DFT results

| Formula | Space group | Functional | Result |
|---|---|---|---|
| tetragonal Rh₂ZnB₂ | I4/mmm | DFT (r2SCAN) | E$_{hull}$ 36 meV atom⁻¹; cohesive energy of the solid 5.31 eV atom⁻¹; N(E$_{F}$) 0.23 per eV per atom; γ$_{band}$ 2.75 mJ/(mol K²); ρ 8.95 g/cm3 |
| LiY$_{2}$Te$_{3}$ | Immm | r2SCAN+rVV10 | E$_{hull}$ 7 meV atom⁻¹; cohesive energy of the solid 4.52 eV atom⁻¹; N(E$_{F}$) 0.34 per eV per atom; γ$_{band}$ 4.80 mJ/(mol K²); ρ 5.55 g/cm3; E$_{form}$ (SOC) -1.540 eV atom⁻¹ |
| Y$_{4}$AlSi$_{4}$ | C2/m | DFT (r2SCAN) | E$_{hull}$ 6 meV atom⁻¹; cohesive energy of the solid 5.13 eV atom⁻¹; N(E$_{F}$) 0.45 per eV per atom; γ$_{band}$ 9.45 mJ/(mol K²); ρ 4.35 g/cm3 |
| La$_{4}$Ni$_{2}$N | C2/m | DFT (r2SCAN) | E$_{hull}$ 50 meV atom⁻¹; cohesive energy of the solid 4.82 eV atom⁻¹; N(E$_{F}$) 0.83 per eV per atom; γ$_{band}$ 13.72 mJ/(mol K²); ρ 6.94 g/cm3 |
| BaRhPuS$_{3}$ | Cmcm | DFT (r2SCAN) | E$_{hull}$ 68 meV atom⁻¹; cohesive energy of the solid 5.02 eV atom⁻¹; N(E$_{F}$) 0.26 per eV per atom; γ$_{band}$ 3.66 mJ/(mol K²); ρ 6.97 g/cm3; E$_{form}$ (SOC) -1.758 eV atom⁻¹ |
| La$_{2}$Rh$_{4}$GeAs$_{3}$ | P-4m2 | DFT (r2SCAN) | E$_{hull}$ 31 meV atom⁻¹; cohesive energy of the solid 5.25 eV atom⁻¹; N(E$_{F}$) 0.58 per eV per atom; γ$_{band}$ 13.8 mJ/(mol K²); ρ 8.83 g/cm3 |
| VFe$_{3}$Si$_{4}$ | R3 | DFT (r2SCAN) | E$_{hull}$ 74 meV atom⁻¹; cohesive energy of the solid 4.94 eV atom⁻¹; N(E$_{F}$) 0.45 per eV per atom; γ$_{band}$ 8.40 mJ/(mol K²); ρ 5.93 g/cm3 |
| TaWO$_{6}$ | Fm-3m | DFT (r2SCAN) | E$_{hull}$ 160 meV atom⁻¹; cohesive energy of the solid 6.47 eV atom⁻¹; N(E$_{F}$) 0.32 per eV per atom; γ$_{band}$ 6.08 mJ/(mol K²); ρ 6.65 g/cm3; E$_{form}$ (SOC) -2.344 eV atom⁻¹ |
| Zr$_{4}$RhSi | I422 | DFT (r2SCAN) | E$_{hull}$ 28 meV atom⁻¹; cohesive energy of the solid 6.16 eV atom⁻¹; N(E$_{F}$) 0.74 per eV per atom; γ$_{band}$ 10.50 mJ/(mol K²); ρ 7.04 g/cm3 |
| Ca$_{2}$MgAu$_{9}$Zn$_{2}$ | C222 | DFT (r2SCAN) | E$_{hull}$ 5 meV atom⁻¹; cohesive energy of the solid 3.36 eV atom⁻¹; N(E$_{F}$) 0.24 per eV per atom; γ$_{band}$ 8.0 mJ/(mol K²); ρ 12.62 g/cm3; E$_{form}$ (SOC) -0.534 eV atom⁻¹ |
| CsAmTe$_{2}$ | R-3m | r2SCAN+rVV10 | E$_{hull}$ 12 meV atom⁻¹; cohesive energy of the solid 3.54 eV atom⁻¹; N(E$_{F}$) 0.76 per eV per atom; γ$_{band}$ 7.20 mJ/(mol K²); ρ 6.41 g/cm3; E$_{form}$ (SOC) -1.457 eV atom⁻¹ |
| YPd9Ag2 | P4/mmm | DFT (r2SCAN) | E$_{hull}$ 18 meV atom⁻¹; cohesive energy of the solid 4.20 eV atom⁻¹; N(E$_{F}$) 0.87 per eV per atom; γ$_{band}$ 24.6 mJ/(mol K²); ρ 10.89 g/cm3 |
| ZrFeAs | I4/mmm | DFT (r2SCAN) | E$_{hull}$ 75 meV atom⁻¹; cohesive energy of the solid 5.22 eV atom⁻¹; N(E$_{F}$) 0.38 per eV per atom; γ$_{band}$ 2.73 mJ/(mol K²); ρ 7.57 g/cm3 |
| Sc5TaRu6 | Cmmm | DFT (r2SCAN) | E$_{hull}$ 0.0 meV atom⁻¹; cohesive energy of the solid 6.12 eV atom⁻¹; N(E$_{F}$) 0.57 per eV per atom; γ$_{band}$ 16.2 mJ/(mol K²); ρ 8.68 g/cm3; E$_{form}$ (SOC) -0.630 eV atom⁻¹ |
| Y$_{9}$C$_{4}$OI$_{8}$ | Pmmn | r2SCAN+rVV10 | E$_{hull}$ 0.0 meV atom⁻¹; cohesive energy of the solid 5.27 eV atom⁻¹; N(E$_{F}$) 0.23 per eV per atom; γ$_{band}$ 11.9 mJ/(mol K²); ρ 5.18 g/cm3; E$_{form}$ (SOC) -1.422 eV atom⁻¹ |
| GaTi$_{2}$S$_{4}$ | Fd-3m | DFT (r2SCAN) | E$_{hull}$ 54 meV atom⁻¹; cohesive energy of the solid 4.77 eV atom⁻¹; N(E$_{F}$) 0.14 per eV per atom; γ$_{band}$ 2.38 mJ/(mol K²); ρ 3.70 g/cm3 |
| Ca$_{2}$Pd$_{5}$Ge$_{2}$ | P4/mmm | DFT (r2SCAN) | E$_{hull}$ 42 meV atom⁻¹; cohesive energy of the solid 4.31 eV atom⁻¹; N(E$_{F}$) 0.50 per eV per atom; γ$_{band}$ 10.53 mJ/(mol K²); ρ 7.78 g/cm3 |
| Fe$_{3}$Ni$_{12}$Si | P4/mmm | DFT (r2SCAN) | E$_{hull}$ 11 meV atom⁻¹; cohesive energy of the solid 4.85 eV atom⁻¹; N(E$_{F}$) 0.61 per eV per atom; γ$_{band}$ 23.0 mJ/(mol K²); ρ 8.69 g/cm3 |
| L12 MnPd3 | Pm-3m | DFT (r2SCAN) | E$_{hull}$ 0.0 meV atom⁻¹; cohesive energy of the solid 4.24 eV atom⁻¹; N(E$_{F}$) 0.79 per eV per atom; γ$_{band}$ 7.44 mJ/(mol K²); ρ 10.46 g/cm3 |
| Sr$_{5}$InAl$_{8}$ | R-3m | DFT (r2SCAN) | E$_{hull}$ 23 meV atom⁻¹; cohesive energy of the solid 3.18 eV atom⁻¹; N(E$_{F}$) 0.49 per eV per atom; γ$_{band}$ 16.2 mJ/(mol K²); ρ 3.54 g/cm3 |
| Ag5AuIn2 | Pbam | DFT (r2SCAN) | E$_{hull}$ 41 meV atom⁻¹; cohesive energy of the solid 2.90 eV atom⁻¹; N(E$_{F}$) 0.27 per eV per atom; γ$_{band}$ 5.20 mJ/(mol K²); ρ 10.93 g/cm3; E$_{form}$ (SOC) -0.078 eV atom⁻¹ |
| Ca$_{2}$Ag$_{12}$Ga$_{5}$ | R-3m | DFT (r2SCAN) | E$_{hull}$ 65 meV atom⁻¹; cohesive energy of the solid 2.92 eV atom⁻¹; N(E$_{F}$) 0.25 per eV per atom; γ$_{band}$ 11.0 mJ/(mol K²); ρ 7.99 g/cm3 |
| CeVAsO | P4/nmm | DFT (r2SCAN) | E$_{hull}$ 0.0 meV atom⁻¹; cohesive energy of the solid 5.69 eV atom⁻¹; N(E$_{F}$) 0.56 per eV per atom; γ$_{band}$ 5.28 mJ/(mol K²); ρ 6.84 g/cm3 |
| Sr$_{3}$Pt$_{4}$Sb$_{4}$ | Immm | r2SCAN+rVV10 | E$_{hull}$ 67 meV atom⁻¹; cohesive energy of the solid 4.67 eV atom⁻¹; N(E$_{F}$) 0.28 per eV per atom; γ$_{band}$ 7.4 mJ/(mol K²); ρ 9.08 g/cm3; E$_{form}$ (SOC) -0.865 eV atom⁻¹ |
| Ti$_{8}$ZnC$_{4}$ | C2/m | DFT (r2SCAN) | E$_{hull}$ 44 meV atom⁻¹; cohesive energy of the solid 6.03 eV atom⁻¹; N(E$_{F}$) 0.57 per eV per atom; γ$_{band}$ 17.4 mJ/(mol K²); ρ 4.75 g/cm3 |
| La$_{2}$Pd$_{2}$Bi | P4/mbm | r2SCAN+rVV10 | E$_{hull}$ 61 meV atom⁻¹; cohesive energy of the solid 4.95 eV atom⁻¹; N(E$_{F}$) 0.71 per eV per atom; γ$_{band}$ 8.40 mJ/(mol K²); ρ 9.27 g/cm3; E$_{form}$ (SOC) -0.955 eV atom⁻¹ |
| Nb3V8Pt | R3m | DFT (r2SCAN) | E$_{hull}$ 92 meV atom⁻¹; cohesive energy of the solid 5.32 eV atom⁻¹; N(E$_{F}$) 0.93 per eV per atom; γ$_{band}$ 26.3 mJ/(mol K²); ρ 8.29 g/cm3; E$_{form}$ (SOC) -0.129 eV atom⁻¹ |
| LiUAsN | P4/nmm | DFT (r2SCAN) | E$_{hull}$ 1 meV atom⁻¹; cohesive energy of the solid 4.94 eV atom⁻¹; N(E$_{F}$) 0.44 per eV per atom; γ$_{band}$ 4.16 mJ/(mol K²); ρ 8.59 g/cm3; E$_{form}$ (SOC) -1.310 eV atom⁻¹ |
| Sr$_{3}$Mg$_{8}$Zn | R3m | DFT (r2SCAN) | E$_{hull}$ 114 meV atom⁻¹; cohesive energy of the solid 1.71 eV atom⁻¹; N(E$_{F}$) 0.59 per eV per atom; γ$_{band}$ 16.8 mJ/(mol K²); ρ 2.49 g/cm3 |
| Co4AuAl5 | P4/mmm | DFT (r2SCAN) | E$_{hull}$ 36 meV atom⁻¹; cohesive energy of the solid 4.50 eV atom⁻¹; N(E$_{F}$) 0.24 per eV per atom; γ$_{band}$ 5.6 mJ/(mol K²); ρ 7.64 g/cm3; E$_{form}$ (SOC) -0.480 eV atom⁻¹ |
| MgPd$_{4}$Te | Amm2 | DFT (r2SCAN) | E$_{hull}$ 85 meV atom⁻¹; cohesive energy of the solid 3.82 eV atom⁻¹; N(E$_{F}$) 0.38 per eV per atom; γ$_{band}$ 5.34 mJ/(mol K²); ρ 9.74 g/cm3; E$_{form}$ (SOC) -0.409 eV atom⁻¹ |
| NiIrTeO6 | P-31c | r2SCAN+U | E$_{hull}$ 91 meV atom⁻¹; N(E$_{F}$) 0.31 per eV per atom; γ$_{band}$ 6.57 mJ/(mol K²); ρ 7.91 g/cm3; E$_{form}$ (SOC) -1.075 eV atom⁻¹ |